According to r2SCAN+rVV10, monoclinic HgPd₂Pt₂S₅ [C2/c] has a cell volume V (40 atoms) of 770.8 Å³ and a volume per atom of 19.27 Å³.
According to PET-OMat-S (machine-learned potential), NaLi2LaP2 [P-3m1] has a cell volume V (Z = 1) of 115.3 Å³.
At the DFT-PBEsol level, rhombohedral ordered Mg₀.₂₅Cd₀.₂₅Zn₀.₅S [R3m] shows a cell volume V (hexagonal axes) of 513.5 Å³, a number of atoms in the cell of 24 and a volume per atom of 21.39 Å³.
According to DFT-PBEsol, tetragonal MnFe₂Sn [P4/mmm] has a cell volume V of 51.19 Å³, a number of atoms in the cell of 4 and a volume per atom of 12.80 Å³.
At the DFT-PBEsol level, tetragonal Hf₆Ga₂C [P4/mmm] shows a cell volume V (9 atoms) of 163.5 Å³.
According to SevenNet-0 (machine-learned potential), MgV2O6 [C2/m] has a cell volume V of 251.7 Å³, a number of atoms in the cell of 18 and a volume per atom of 13.98 Å³.
At the DFT-r2SCAN level, hexagonal CsI [P6₃/mmc] shows a cell volume V (Z = 2) of 295.3 Å³.
At the DFT-HSE06 level, orthorhombic TlHgF₃ [Pnma] shows a cell volume V of 368.4 Å³ and a number of formula units Z of 4.
At the DFT-PBE level, monoclinic BaB₂O₃F₂ [P2₁] shows a cell volume V (Z = 2) of 181.1 Å³.
According to PET-OMat (a learned potential that was trained on PBE), at its own relaxed structure and not DFT's, zinc-blende InAs [F-43m] has a cell volume V (8 atoms) of 237.4 Å³.
At the PET-OMat-S (machine-learned potential) level, rhombohedral V₂GaN [R3̄m] shows a cell volume V (hexagonal axes, 12 atoms) of 145.0 Å³.
At the DFT-r2SCAN level, orthorhombic PdPt₅AlIn [Immm] shows a cell volume V (Z = 2) of 246.8 Å³ and a volume per atom of 15.43 Å³.
According to PET-OMat-S (machine-learned potential), cubic Co₄P₆N₁₂O [I4̄3m] (remark: not the ground state) has a cell volume V (Z = 2) of 528.4 Å³ and a volume per atom of 11.49 Å³.
At the MACE-MPA-0 (machine-learned potential) level, monoclinic Pd₆Au₅Ag [P2/m] shows a cell volume V of 200.9 Å³ and a number of atoms in the cell of 12.
According to DFT (LDA), Re3Co5 [Pmm2] has a cell volume V of 93.54 Å³, a number of formula units Z of 1 and a volume per atom of 11.69 Å³.
According to WC, monoclinic Mg₃Zn₅O₈ [Pm] has a cell volume V of 198.8 Å³ and a number of formula units Z of 1.
According to DFT (LDA), tetragonal Au₂CdSnSe₄ [I4̄2m] has a cell volume V (16 atoms) of 420.4 Å³.
According to DFT-r2SCAN, orthorhombic MgRhIn₄ [Pmma] has a cell volume V of 264.6 Å³ and a number of atoms in the cell of 12.
At the MACE-MPA-0 (machine-learned potential) level, tetragonal SiO₂ [I4̄] (remark: doubtful) shows a cell volume V (24 atoms) of 397.2 Å³.
According to r2SCAN+rVV10, tetragonal Mg₂Pt₉Ru [P4/mmm] has a cell volume V (12 atoms) of 178.8 Å³.
According to GFN1-xTB (tight binding), trigonal Ti₂C [R3̄m] has a cell volume V (hexagonal axes) of 114.5 Å³ and a number of atoms in the cell of 9.
According to r2SCAN+rVV10, Bi2In4Se9 [P21/m] has a cell volume V (30 atoms) of 815.1 Å³.
According to DFT-r2SCAN, BiWSbO6 [Pca21] has a cell volume V of 500.0 Å³ and a number of atoms in the cell of 36.
According to HSE06+D3, tetragonal Rb₂CdSnTe₄ [I4̄2m] has a cell volume V of 539.0 Å³ and a number of formula units Z of 2.